Calculations on NiCu2Al in I-4m2 with r2SCAN yield a cell volume V (Z = 2) of 93.11 Å³ and a volume per atom of 11.64 Å³. Calculations on alpha-cadmium tellurite with r2SCAN yield a cell volume V of 606.8 Å³, a number of formula units Z of 8 and a volume per atom of 15.17 Å³. With r2SCAN, we obtain for Ti3Ge in Pm-3m a cell volume V (4 atoms) of 63.83 Å³ and a volume per atom of 15.96 Å³. Calculations on AuSi2P3 in Imm2 with r2SCAN yield a cell volume V (12 atoms) of 229.2 Å³. Calculations on C5H4N2O3Te2 in P-1 with r2SCAN+D3(BJ) yield a cell volume V of 439.1 Å³, a number of atoms in the cell of 32 and a volume per atom of 13.72 Å³. With PBEsol, we obtain for CsAgWO4 in I-4 a cell volume V of 304.2 Å³, a number of atoms in the cell of 14 and a volume per atom of 21.73 Å³. With PBEsol, we obtain for Hf8Co2MgAg in I4/mmm a cell volume V of 452.1 Å³ and a number of atoms in the cell of 24. With PBE+D3(BJ), we obtain for 1T-tantalum(IV) sulfide in P-3m1 a cell volume V (3 atoms) of 55.48 Å³. With PBEsol, we obtain for Zn2Hg2SeTe3 in Cm a cell volume V of 477.7 Å³, a number of formula units Z of 2 and a volume per atom of 29.86 Å³. Calculations on V15FeC8 in Cm with r2SCAN yield a cell volume V (48 atoms) of 513.1 Å³ and a volume per atom of 10.69 Å³. Calculations on Mn2FeB2 in Cmmm with r2SCAN yield a cell volume V of 90.60 Å³ and a number of atoms in the cell of 10. With PBEsol, we obtain for Cr3AlB4 in Pmmm a cell volume V (Z = 1) of 68.09 Å³ and a volume per atom of 8.512 Å³. Calculations on HgHfF6 in R-3 with r2SCAN yield a cell volume V (hexagonal axes, Z = 3) of 390.0 Å³. Calculations on Ba4O3 in P-43m with MACE-MPA-0 (machine-learned potential) yield a cell volume V of 229.7 Å³, a number of atoms in the cell of 7 and a volume per atom of 32.82 Å³. With r2SCAN, we obtain for GeW2O6 in Pm a cell volume V (72 atoms) of 1079 Å³. Calculations on Y6Mg23S in Fm-3m with r2SCAN yield a cell volume V of 2882 Å³, a number of atoms in the cell of 120 and a volume per atom of 24.02 Å³.